Calculated properties

r²SCAN+rVV10 gives CeCs₂Cl₄F₂ (C2/m) a shortest Ce–F bond length of 2.09 Å, a shortest Ce–Cl bond length of 2.66 Å and a shortest Cs–F bond length of 3.00 Å.